tetragonal germania, Ge-site vacancy | r2SCAN with HSE06 band edges (remark: further charges may be stable) | relaxation energy (electron capture at charge -1) 0.47 eV | mean phonon energy (electron capture at charge -1) 66 meV | lower bound on the Huang Rhys factor (electron capture at charge -1) 7.1 | classical barrier to nonradiative capture (electron capture at charge -1) 1.46 eV | emission peak if radiative (electron capture at charge -1) 1.66 eV